Calculated properties

compound & space group & theory & result \\
\hline
Sm$_3$(BO$_3$)S$_3$ & #2 & r2SCAN & electron density-of-states effective mass 1.0 mₑ; effective density of states in the conduction band at room temperature 2.5e+19 per cm³; splitting between the lowest and second-lowest conduction bands 0.46 eV; m$_h$ 1.1 mₑ; DOS effective mass m*$_{DOS}$ (holes) 1.0 mₑ; effective density of states in the valence band at room temperature 2.6e+19 per cm³ \\
CuMnInTe$_3$ & #8 & r²SCAN+rVV10 & electron density-of-states effective mass 0.83 mₑ; effective density of states in the conduction band at room temperature 1.9e+19 per cm³; spacing of the two lowest conduction bands in the spin channel of the CBM 0.11 eV; m$_h$ 0.72 mₑ; DOS effective mass m*$_{DOS}$ (holes) 1.9 mₑ; effective density of states in the valence band at room temperature 6.7e+19 per cm³ \\
RbHgSbCl$_6$ & #149 & r²SCAN+rVV10 & electron density-of-states effective mass 1.0 mₑ; effective density of states in the conduction band at room temperature 2.7e+19 per cm³; splitting between the lowest and second-lowest conduction bands 1.14 eV; m$_h$ 11 mₑ; DOS effective mass m*$_{DOS}$ (holes) 15 mₑ; effective density of states in the valence band at room temperature 1.5e+21 per cm³ \\
Tl$_3$Dy$_3$PaS$_8$ & #166 & r²SCAN+rVV10 & electron density-of-states effective mass 1.9 mₑ; effective density of states in the conduction band at room temperature 6.5e+19 per cm³; spacing of the two lowest conduction bands in the spin channel of the CBM 0.15 eV; separation between the spin-up and spin-down conduction band minima 0.16 eV; m$_h$ 28 mₑ; DOS effective mass m*$_{DOS}$ (holes) 8.5 mₑ \\